DFT results

DFT (r2SCAN) run on Cs3Na(CO3)2 (space group P-3m1) finished: EFG Vzz (Na) = 0.72 ×10²¹ V/m², quadrupole asymmetry parameter for sodium = 0.00, magnitude of e²qQ/h at the Na site = 1.81 MHz, highest zero-field quadrupole resonance frequency of the Na nuclei = 0.906 MHz, EFG Vzz (C) = 2.99 ×10²¹ V/m², quadrupole asymmetry parameter for carbon = 0.00
DFT (r2SCAN) run on Nb3Be3Ga2 (space group Cmcm) finished: average atomic basin volume of niobium from Bader analysis = 16.1 Å3, average atomic basin volume of beryllium from Bader analysis = 5.6 Å3, average atomic basin volume of gallium from Bader analysis = 19.8 Å3